## KZn4AsP2 in No. 166, temp. 300 K
r²SCAN results
median free path ℓ of the phonons that carry heat: 6.6 nm
median velocity of the phonons responsible for heat conduction: 2.2 km/s
median τph (heat carriers): 2.9 ps